crystal	space group	case	theory	remark	result
La6Ge3SeS2	#12	-	r2SCAN+rVV10	-	interband ε2 (0.5 eV) 21; interband ε2 (0.75 eV) 17; interband ε2 (1 eV) 14; interband ε2 (1.25 eV) 12; interband ε2 (1.5 eV) 12; interband ε2 (2 eV) 7.8
Au2AgSb	Pmmm	-	HSE	-	theoretical band gap 0.00 eV
Nb3SeI3Br3Cl	#156	-	r2SCAN + SOC	-	r2SCAN gap with the coupling 0.82 eV
In2GeTe4	#12	-	GGA-PBEsol	-	density 6.494 g/cm³; mean distance to the nearest neighbour 2.920 Å; lattice constant a 14.71 Å; lattice constant b 4.274 Å; lattice constant c 7.254 Å; β of the conventional cell 114.3 °
Sr2NpO4	Pbam	-	r²SCAN	-	mean electron mass 5.80 m_e
TiTeS	#8	-	rVV10	-	mean distance from Te to its 3 nearest neighbours 2.858 Å; mean distance from S to its 3 nearest neighbours 2.431 Å
C12H9ClN4O6	#4	-	r2SCAN+rVV10	-	electron mass (along b) 6.0 m_e; electron mass (at 5° from the normal to the ab plane) 10 m_e; electron mass (at 5° from a) 32 m_e
Y2ScIn3Se6	C2/m	electrons	r2SCAN + SOC	The undoped crystal's own electrons and holes change the coefficient by 10 μV/K or more up to 10¹⁸ per cm³ at 600 K and up to 10¹⁹ at 900 K, and the second set's often at heavier doping and lower temperature too. Those values, of which some even have their sign reversed, hang on the gap, and on giving electrons and holes the same relaxation time. r2SCAN usually makes a gap too narrow. HSE06 gives these bands a gap of 0.95 eV	Seebeck coefficient at 600 K (doping 1e+18 per cm³) -624 μV/K; Seebeck coefficient at 600 K (doping 1e+19 per cm³) -526 μV/K; Seebeck coefficient at 600 K (doping 1e+20 per cm³) -329 μV/K; Seebeck coefficient at 600 K (doping 1e+21 per cm³) -138 μV/K